MgZrPt4 (F-43m) was studied in Meep, on r2SCAN, where its image contrast of the mask's dense lines equals 94.4 % and its mask-induced best-focus difference between two pitches equals 7.5 nm.